First-principles data

1. ZnSO4 (Cmcm): r2SCAN+rVV10 crystallographic density Dx 4.11 g/cm3, energy above the convex hull of competing phases -65 meV/atom, cohesive energy per atom 4.31 eV atom⁻¹; vs observed: ZnSO4 (Pnma): cohesive energy 2389 kJ/mol (enthalpy of atomisation at 298.15 K); ZnSO4 (orthorhombic, Pnma): density 3.8 g/cm³ (298 K)
2. Mn5NiRhPd (Immm): r2SCAN crystallographic density Dx 8.01 g/cm3, cohesive energy per atom 4.08 eV atom⁻¹, DOS at the Fermi level 0.40 per eV per atom
3. KLa2NbO6 (C2/m): r2SCAN volume per atom 15.8 A^3/atom
4. Tl2Fe2O5 (P4/mmm): r2SCAN+U theoretical band gap Eg 0.27 eV
5. HeCoF3 (I4_1/a): r2SCAN+U fit to orders spin-wave bandwidth (total-energy mapping method) 47 meV, Curie-Weiss temperature from energy mapping -528 K, spin-wave velocity vsw from exchange constants fitted to different magnetic orders 18.3 km/s, mean-field T_N from exchange constants fitted to magnetic orderings 242 K
6. ScAu2 (I4/mmm): PBEsol electronic density of states near the Fermi level (within about 0.2 eV) 0.353 states/eV per atom, mean Fermi velocity ⟨vF⟩ 5.745 10⁵ m/s, direction-averaged Drude plasma frequency 4.574 eV, free-carrier plasma energy in the ab plane 4.784 eV, Drude plasma energy ħω_p along the c axis 4.121 eV, bulk resistivity × MFP, directional mean 15.90 10⁻¹⁶ Ω m²
7. SrMg4Ga3 (P4/mmm), wavelength: 800, thickness: 10: PBEsol lowest of the three principal plasma energies 4.52 eV, ratio of the second-largest to the largest principal plasma energy 1, reflectance at 800 nm 44 %, localized surface plasmon resonance quality factor −ε1/ε2 at 800 nm 0.00, lightness index L* 83, CIELAB a* -2
8. MgInCl3 (R3m): r2SCAN theoretical band gap Eg 3.86 eV